Computed values

r²SCAN gives In3AuY3Ge2 (P-62m) a shear modulus μ of 27.0 GPa, a Young's modulus of 72.7 GPa, a Poisson's ratio σ of 0.35, a density of 7.70 g/cm3, a B of 78.3 GPa and a universal anisotropy index (5G_V/G_R + K_V/K_R − 6) of 0.82.